r2SCAN+rVV10 gives C8H16O4 in I4 an electron effective mass in the ab plane of 3.0 m₀ and an electron mass parallel to the c-axis of 1.3 m₀.

r2SCAN+rVV10 gives Cs2(C6HO4Cl2)2(C6H2O4Cl2)·6H2O in P-1 an electron mass parallel to the c-axis of 3.5 m₀.